DFT results

According to HSE06 + spin-orbit coupling, In2GaAs3 [I-4m2] has a Seebeck tensor component Saa at 300 K without doping of -667 μV K⁻¹, a Seebeck tensor component Saa at 600 K without doping of -337 μV K⁻¹, a Seebeck tensor component Saa at 900 K without doping of -219 μV K⁻¹, a Seebeck coefficient along c at zero doping and T = 600 K of -338 μV K⁻¹ and a Seebeck coefficient along c at zero doping and T = 900 K of -218 μV K⁻¹.
At the r2SCAN + spin-orbit coupling level, NaNbN2 [R-3m] shows a S_undoped(600 K) of 286 μV K⁻¹ and a S_undoped(900 K) of 146 μV K⁻¹.
At the r2SCAN + spin-orbit coupling level, Cu2GeO3 [Cc] (remark: The undoped crystal's own electrons and holes change the coefficient by 10 μV/K or more up to 10¹⁸ per cm³ at 300 K, up to 10²⁰ at 600 K and up to 10²¹ at 900 K, and the second set's often at heavier doping and lower temperature too. Those values, of which some even have their sign reversed, hang on the gap, and on giving electrons and holes the same relaxation time. r2SCAN usually makes a gap too narrow. HSE06 gives these bands a gap of 1.53 eV) shows an undoped Seebeck coefficient along the third-best conducting direction at 300 K of -253 μV K⁻¹, an undoped Seebeck coefficient along the third-best conducting direction at 600 K of -179 μV K⁻¹ and an undoped Seebeck coefficient along the third-best conducting direction at 900 K of -165 μV K⁻¹.
At the r2SCAN + spin-orbit coupling level, ordered AgIn0.5Al0.5Te2 [I-4] (remark: The undoped crystal's own electrons and holes change the coefficient by 10 μV/K or more up to 10¹⁸ per cm³ at 900 K, and the second set's often at heavier doping and lower temperature too. Those values hang on the gap, and on giving electrons and holes the same relaxation time. r2SCAN usually makes a gap too narrow. HSE06 gives these bands a gap of 1.32 eV) shows a Seebeck tensor component Saa at 600 K without doping of -530 μV K⁻¹, a Seebeck tensor component Saa at 900 K without doping of -342 μV K⁻¹, a Seebeck coefficient along c at zero doping and T = 600 K of -487 μV K⁻¹ and a Seebeck coefficient along c at zero doping and T = 900 K of -297 μV K⁻¹.
According to HSE06 + spin-orbit coupling, BeGeP2 [I-42d] has a Seebeck tensor component Saa at 900 K without doping of 22 μV K⁻¹ and a Seebeck coefficient along c at zero doping and T = 900 K of 326 μV K⁻¹.
According to HSE06 + spin-orbit coupling, SrZnHf2N4 [Cmcm] has a S_undoped(900 K) of -446 μV K⁻¹.
At the r2SCAN + spin-orbit coupling level, KZnAs [P63/mmc] (remark: The undoped crystal's own electrons and holes change the coefficient by 10 μV/K or more up to 10¹⁸ per cm³ at 900 K, and the second set's often at heavier doping and lower temperature too. Those values hang on the gap, and on giving electrons and holes the same relaxation time. r2SCAN usually makes a gap too narrow. HSE06 gives these bands a gap of 1.15 eV) shows a S_undoped(600 K) of -399 μV K⁻¹ and a S_undoped(900 K) of -278 μV K⁻¹.
At the r2SCAN + spin-orbit coupling level, SrAgScTe3 [P21/m] (remark: The undoped crystal's own electrons and holes change the coefficient by 10 μV/K or more up to 10¹⁸ per cm³ at 600 K and up to 10¹⁹ at 900 K, and the second set's often at heavier doping and lower temperature too. Those values hang on the gap, and on giving electrons and holes the same relaxation time. r2SCAN usually makes a gap too narrow. HSE06 gives these bands a gap of 0.81 eV) shows an undoped Seebeck coefficient along the third-best conducting direction at 300 K of 276 μV K⁻¹, an undoped Seebeck coefficient along the third-best conducting direction at 600 K of 221 μV K⁻¹ and an undoped Seebeck coefficient along the third-best conducting direction at 900 K of 202 μV K⁻¹.
According to HSE06 + spin-orbit coupling, ScAuGe [P63mc] has a S_undoped(300 K) of -11 μV K⁻¹, a S_undoped(600 K) of -1 μV K⁻¹ and a S_undoped(900 K) of 10 μV K⁻¹.
According to HSE06 + spin-orbit coupling, AgCd2AlTe4 [I-42m] has a S_undoped(900 K) of -585 μV K⁻¹.
At the r2SCAN + spin-orbit coupling level, Sr8CaP6 [R-3] (remark: The undoped crystal's own electrons and holes change the coefficient by 10 μV/K or more up to 10¹⁸ per cm³ at 900 K, and the second set's often at heavier doping and lower temperature too. Those values hang on the gap, and on giving electrons and holes the same relaxation time. r2SCAN usually makes a gap too narrow. HSE06 gives these bands a gap of 1.23 eV) shows a Seebeck tensor component Saa at 600 K without doping of -516 μV K⁻¹, a Seebeck tensor component Saa at 900 K without doping of -383 μV K⁻¹, a Seebeck coefficient along c at zero doping and T = 600 K of 284 μV K⁻¹ and a Seebeck coefficient along c at zero doping and T = 900 K of 169 μV K⁻¹.
At the r2SCAN + spin-orbit coupling level, chalcopyrite CdGeP2 shows a S_undoped(900 K) of -349 μV K⁻¹.
At the r2SCAN + spin-orbit coupling level, La3Ta2N5Se2 [I4/mmm] (remark: The undoped crystal's own electrons and holes change the coefficient by 10 μV/K or more up to 10¹⁹ per cm³ at 600 K and up to 10²⁰ at 900 K, and the second set's often at heavier doping and lower temperature too. Those values, of which some even have their sign reversed, hang on the gap, and on giving electrons and holes the same relaxation time. r2SCAN usually makes a gap too narrow. HSE06 gives these bands a gap of 0.72 eV) shows a S_undoped(300 K) of -211 μV K⁻¹, a S_undoped(600 K) of -142 μV K⁻¹ and a S_undoped(900 K) of -98 μV K⁻¹.
At the r2SCAN + spin-orbit coupling level, In7Te10 [R32] (remark: The undoped crystal's own electrons and holes change the coefficient by 10 μV/K or more up to 10¹⁸ per cm³ at 900 K, and the second set's often at heavier doping and lower temperature too. Those values hang on the gap, and on giving electrons and holes the same relaxation time. r2SCAN usually makes a gap too narrow. In the DFT code and without spin-orbit coupling, HSE06 gives these bands a gap of 1.72 eV) shows a S_undoped(600 K) of -346 μV K⁻¹ and a S_undoped(900 K) of -226 μV K⁻¹.
According to r2SCAN + spin-orbit coupling, Ba2Bi2O7 [Imma] (remark: The undoped crystal's own electrons and holes change the coefficient by 10 μV/K or more up to 10¹⁸ per cm³ at 600 K and up to 10²⁰ at 900 K, and the second set's often at heavier doping and lower temperature too. Those values, of which some even have their sign reversed, hang on the gap, and on giving electrons and holes the same relaxation time. r2SCAN usually makes a gap too narrow. HSE06 gives these bands a gap of 1.47 eV) has a S_undoped(600 K) of -396 μV K⁻¹ and a S_undoped(900 K) of -291 μV K⁻¹.
According to r2SCAN + spin-orbit coupling, ordered Hg0.5Cd0.5S [P-4m2] (remark: The undoped crystal's own electrons and holes change the coefficient by 10 μV/K or more up to 10¹⁸ per cm³ at 600 K and up to 10¹⁹ at 900 K, and the second set's often at heavier doping and lower temperature too. Those values, of which some even have their sign reversed, hang on the gap, and on giving electrons and holes the same relaxation time. r2SCAN usually makes a gap too narrow. HSE06 gives these bands a gap of 1.22 eV) has a Seebeck tensor component Saa at 600 K without doping of -377 μV K⁻¹, a Seebeck tensor component Saa at 900 K without doping of -232 μV K⁻¹, a Seebeck coefficient along c at zero doping and T = 600 K of -376 μV K⁻¹ and a Seebeck coefficient along c at zero doping and T = 900 K of -233 μV K⁻¹.
According to r2SCAN + spin-orbit coupling, InTe2Se [P21/m] (remark: The undoped crystal's own electrons and holes change the coefficient by 10 μV/K or more up to 10²¹ per cm³ at 300 K, up to 10²¹ at 600 K and up to 10²¹ at 900 K, and the second set's often at heavier doping and lower temperature too. Those values, of which some even have their sign reversed, hang on the overlap, and on giving electrons and holes the same relaxation time. r2SCAN can close a real gap) has a S_undoped(300 K) of 0 μV K⁻¹ and a S_undoped(600 K) of 0 μV K⁻¹.
According to HSE06 + spin-orbit coupling, BaSr2CaSb2O [I4mm] has a Seebeck tensor component Saa at 600 K without doping of -149 μV K⁻¹, a Seebeck tensor component Saa at 900 K without doping of -152 μV K⁻¹, a Seebeck coefficient along c at zero doping and T = 600 K of -1088 μV K⁻¹ and a Seebeck coefficient along c at zero doping and T = 900 K of -692 μV K⁻¹.
At the r2SCAN + spin-orbit coupling level, MgGaAlTe4 [I-4] shows a Seebeck tensor component Saa at 900 K without doping of -304 μV K⁻¹ and a Seebeck coefficient along c at zero doping and T = 900 K of -293 μV K⁻¹.
At the HSE06 + spin-orbit coupling level, pirquitasite (Ag2ZnSnS4) [I-4] shows a Seebeck tensor component Saa at 900 K without doping of -620 μV K⁻¹ and a Seebeck coefficient along c at zero doping and T = 900 K of -637 μV K⁻¹.
At the HSE06 + spin-orbit coupling level, Mg9Si5 [P63/m] shows a Seebeck tensor component Saa at 300 K without doping of -343 μV K⁻¹, a Seebeck tensor component Saa at 600 K without doping of -233 μV K⁻¹, a Seebeck tensor component Saa at 900 K without doping of -147 μV K⁻¹, a Seebeck coefficient along c at zero doping and T = 600 K of 71 μV K⁻¹ and a Seebeck coefficient along c at zero doping and T = 900 K of 43 μV K⁻¹.
At the r2SCAN + spin-orbit coupling level, Ag3NSeO3 [R3c] (remark: The undoped crystal's own electrons and holes change the coefficient by 10 μV/K or more up to 10¹⁹ per cm³ at 900 K, and the second set's often at heavier doping and lower temperature too. Those values, of which some even have their sign reversed, hang on the gap, and on giving electrons and holes the same relaxation time. r2SCAN usually makes a gap too narrow. HSE06 gives these bands a gap of 1.84 eV) shows a Seebeck tensor component Saa at 600 K without doping of -623 μV K⁻¹, a Seebeck tensor component Saa at 900 K without doping of -446 μV K⁻¹, a Seebeck coefficient along c at zero doping and T = 600 K of -455 μV K⁻¹ and a Seebeck coefficient along c at zero doping and T = 900 K of -347 μV K⁻¹.
At the HSE06 + spin-orbit coupling level, Ag2PdO2 [Immm] shows a Seebeck tensor component Saa at 600 K without doping of 270 μV K⁻¹, a Seebeck tensor component Saa at 900 K without doping of 90 μV K⁻¹, a b-axis Seebeck coefficient αb (undoped, T = 600 K) of -350 μV K⁻¹, a b-axis Seebeck coefficient αb (undoped, T = 900 K) of -215 μV K⁻¹, a Seebeck coefficient along c at zero doping and T = 600 K of -755 μV K⁻¹ and a Seebeck coefficient along c at zero doping and T = 900 K of -478 μV K⁻¹.
At the r2SCAN + spin-orbit coupling level, Sr4Sn4O11 [Pm] (remark: The undoped crystal's own electrons and holes change the coefficient by 10 μV/K or more up to 10¹⁹ per cm³ at 600 K and up to 10²⁰ at 900 K, and the second set's often at heavier doping and lower temperature too. Those values, of which some even have their sign reversed, hang on the gap, and on giving electrons and holes the same relaxation time. r2SCAN usually makes a gap too narrow. HSE06 gives these bands a gap of 0.64 eV) shows an undoped Seebeck coefficient along the third-best conducting direction at 300 K of -48 μV K⁻¹, an undoped Seebeck coefficient along the third-best conducting direction at 600 K of -32 μV K⁻¹ and an undoped Seebeck coefficient along the third-best conducting direction at 900 K of -36 μV K⁻¹.